Calculated properties

| compound | space group | system | method | result |
|---|---|---|---|---|
| stibivanite (VSb2O5) | C2/c, No. 15 | at a temperature of 600 K | r²SCAN+U | median speed (heat carriers along the worst direction) 1.2 km/s; median lifetime (heat carriers along the worst direction) 2.8 ps |
| NaK2BP2 | C2/m, No. 12 | at a temperature of 300 K | r²SCAN+rVV10 | median speed (heat carriers) 2.1 km/s |
| MgPSeS2 | C2/m | at 600 K | r²SCAN+rVV10 | median speed (heat carriers along the best direction) 2.7 km/s; median lifetime (heat carriers along the best direction) 8.4 ps |
| BSF | P21/m, No. 11 | at a temperature of 300 K | r²SCAN+rVV10 | median speed (heat carriers along the best direction) 4.4 km/s; median lifetime (heat carriers along the best direction) 2.5 ps |
| LaOBr | P4/nmm | at 600 K | r²SCAN | median speed (heat carriers along the best direction) 2.0 km/s; median lifetime (heat carriers along the best direction) 3.6 ps |
| IrSF | R3m, No. 160 | at a temperature of 600 K | r²SCAN+rVV10 | median speed (heat carriers along the worst direction) 0.97 km/s; median lifetime (heat carriers along the worst direction) 26 ps |
| 4H-SnSe2 | P63mc | at 600 K | r²SCAN+rVV10 | median speed (heat carriers along the best direction) 2.0 km/s; median lifetime (heat carriers along the best direction) 4.8 ps |
| WYN3 | Cmcm, No. 63 | at a temperature of 600 K | r²SCAN | median speed (heat carriers along the best direction) 2.7 km/s; median lifetime (heat carriers along the best direction) 6.5 ps |
| Y4OsBr4 | C2/c | at 300 K | r²SCAN+rVV10 | median speed (heat carriers along the best direction) 1.6 km/s; median lifetime (heat carriers along the best direction) 9.3 ps |
| AgAsTeO6 | P-31c, No. 163 | at a temperature of 600 K | r²SCAN | median speed (heat carriers along the worst direction) 1.5 km/s; median lifetime (heat carriers along the worst direction) 2.9 ps |
| Cr5KS8 | C2/m, No. 12 | at a temperature of 300 K | r²SCAN | median speed (heat carriers along the best direction) 2.2 km/s; median lifetime (heat carriers along the best direction) 4.2 ps |
| patronite vanadium tetrasulfide | C2/c, No. 15 | at a temperature of 600 K | r²SCAN+rVV10 | median speed (heat carriers along the best direction) 3.6 km/s; median lifetime (heat carriers along the best direction) 4.5 ps |
| Mg2SeBr2 | R-3m, No. 166 | at a temperature of 300 K | r²SCAN+rVV10 | median speed (heat carriers along the worst direction) 1.4 km/s; median lifetime (heat carriers along the worst direction) 29 ps |
| CsCd4As3 | P4/mmm | at 300 K | r²SCAN+rVV10 | median speed (heat carriers along the worst direction) 1.0 km/s; median lifetime (heat carriers along the worst direction) 18 ps |
| SrSiN2 | P21/c, No. 14 | at a temperature of 600 K | r²SCAN | median speed (heat carriers along the worst direction) 2.0 km/s; median lifetime (heat carriers along the worst direction) 2.5 ps |
| TiInBa2S5 | Cmc21, No. 36 | at a temperature of 300 K | r²SCAN+rVV10 | median speed (heat carriers along the worst direction) 1.8 km/s; median lifetime (heat carriers along the worst direction) 14 ps |